Calculated properties

compound & symmetry & method & unit-cell volume (Z = 1) [Å³] & volume per atom [Å³] \\
\hline
Ni8Cu3ZnGa2Ge5 & Pm & r²SCAN & 248.5 & 13.08 \\